Calculated properties

With DFT (r2SCAN), we obtain for MgCdZn2S4 (Pmm2) a unit-cell volume (8 atoms) of 173.4 Å³.
Calculations on Pt2Pd3Mn (C2, monoclinic) with PET-OMat-S (machine-learned potential) (remark: not the ground state) yield a unit-cell volume of 181.8 Å³ and a number of formula units Z of 2.
Calculations on Cs5ClI4 (Immm, orthorhombic) with PET-MAD-S 1.6 (machine-learned potential) yield a unit-cell volume of 1098 Å³, a number of formula units Z of 2 and a volume per atom of 54.90 Å³.
With DFT (r2SCAN), we obtain for double perovskite RuCrSr2O6 (Fm-3m, cubic) a unit-cell volume of 468.8 Å³ and a number of atoms in the cell of 40.
With MACE-MPA-0 (machine-learned potential), we obtain for MgNiO2 (Fd-3m) a unit-cell volume of 619.0 Å³ and a number of atoms in the cell of 64.
With DFT (r2SCAN), we obtain for TiGe (F-43m, cubic) a unit-cell volume (Z = 4) of 197.3 Å³.
Calculations on Cu2YBaGe2 (P-3m1, trigonal) with DFT (r2SCAN) yield a unit-cell volume (Z = 1) of 133.0 Å³.
Calculations on NbCsF6 (R-3, rhombohedral) with DFT (PBEsol) yield a unit-cell volume (hexagonal axes, Z = 3) of 448.1 Å³.
With DFT (r2SCAN), we obtain for Zn4NiBa2 (I4/mmm, tetragonal) a unit-cell volume of 378.0 Å³, a number of formula units Z of 2 and a volume per atom of 27.00 Å³.
Calculations on Al3Zn3Ti2 (Pmmm, orthorhombic) with r2SCAN+rVV10 yield a unit-cell volume of 118.3 Å³ and a number of formula units Z of 1.
Calculations on SnGe7 (P3m1, trigonal) with DFT (PBE) yield a unit-cell volume of 204.6 Å³, a number of formula units Z of 1 and a volume per atom of 25.57 Å³.
With PET-MAD-S 1.6 (machine-learned potential), we obtain for Ge3SSe2 (Immm, orthorhombic) a unit-cell volume (12 atoms) of 259.1 Å³ and a volume per atom of 21.59 Å³.
Calculations on Mg3Cu2O4Cl2 (I4/mmm, tetragonal) with DFT (r2SCAN) yield a unit-cell volume (Z = 2) of 296.3 Å³ and a volume per atom of 13.47 Å³.
Calculations on ZnMgO2 (P-6m2, hexagonal) with PBE+U yield a unit-cell volume of 44.98 Å³ and a number of atoms in the cell of 4.
With DFT (PBEsol), we obtain for Sn2LuKO6 (P4/mmm, tetragonal) a unit-cell volume (Z = 1) of 128.9 Å³.
Calculations on Sn2Cr3Fe3Li4O16 (P1, triclinic) with r2SCAN+U yield a unit-cell volume (Z = 1) of 289.0 Å³.
With SevenNet-0 (machine-learned potential), we obtain for GdOH (P4/nmm) a unit-cell volume of 69.54 Å³ and a number of formula units Z of 2.
With TM, we obtain for Hg4Cd2Se3S3 (P1, triclinic) a unit-cell volume of 327.6 Å³ and a number of formula units Z of 1.
With r2SCAN+rVV10, we obtain for SrNiN (Cmcm) a unit-cell volume of 217.8 Å³ and a number of formula units Z of 4.
Calculations on Pb2Na3 (C2/m, monoclinic) with DFT-LDA yield a unit-cell volume of 284.7 Å³ and a number of formula units Z of 2.
Calculations on OsMoTa2 (F-43m, cubic) with DFT (r2SCAN) yield a unit-cell volume (Z = 4) of 259.0 Å³.
Calculations on CoMn6Nb4Si (P-3m1, trigonal) with DFT (r2SCAN) yield a unit-cell volume (12 atoms) of 166.8 Å³.
With PET-OMat-S+D3(BJ) (machine-learned potential), we obtain for C6H12N3OP (R3m, rhombohedral) a unit-cell volume (hexagonal axes, 69 atoms) of 523.9 Å³ and a volume per atom of 7.592 Å³.
Calculations on zincblende InP (F-43m, cubic) with DFT (PBEsol) yield a unit-cell volume of 203.2 Å³ and a number of atoms in the cell of 8.
With DFT (r2SCAN), we obtain for PdZn2 (C2/m) a unit-cell volume of 168.4 Å³ and a number of formula units Z of 4.
Calculations on PbCsCl3 (Pnma, orthorhombic) with DFT-LDA yield a unit-cell volume (Z = 4) of 604.2 Å³.
With r2SCAN+SOC, we obtain for AuSr2 (Pnnm, orthorhombic) a unit-cell volume (6 atoms) of 248.2 Å³ and a volume per atom of 41.37 Å³.
Calculations on Ga3Rh2Pd (P4/mmm, tetragonal) with DFT-LDA yield a unit-cell volume (6 atoms) of 80.85 Å³.
With DFT (PBEsol), we obtain for AlTi2C MAX phase (P63/mmc, hexagonal) a unit-cell volume of 108.9 Å³ and a number of formula units Z of 2.
With hybrid DFT (HSE06), we obtain for Mn2Y2O5 (Pnnm, orthorhombic) a unit-cell volume (Z = 2) of 245.0 Å³.
With DFT (r2SCAN), we obtain for Hg19Cs5 (I4/m, tetragonal) a unit-cell volume (48 atoms) of 1606 Å³ and a volume per atom of 33.45 Å³.
With PET-OMat-S (machine-learned potential), we obtain for TaN (P63mc, hexagonal) a unit-cell volume of 52.70 Å³ and a number of atoms in the cell of 4.